Calculations on Ta3V (#225) with WC (remark: doubtful: it includes the strain energy of another functional's geometry) yield an energy of mixing from V and Ta in the Im-3m structure of 48.46 meV/atom.